DFT results

At the r2SCAN meta-GGA level, the (110) surface of NbSn (P213) shows a NH₃ adsorption energy ΔE_ads in the molecular state from r2SCAN of -1.04 eV.
At the r2SCAN meta-GGA level, the (10-1) surface of Y3SnTe2 (C2/c) shows a NH₃ adsorption energy ΔE_ads in the molecular state from r2SCAN of -1.09 eV.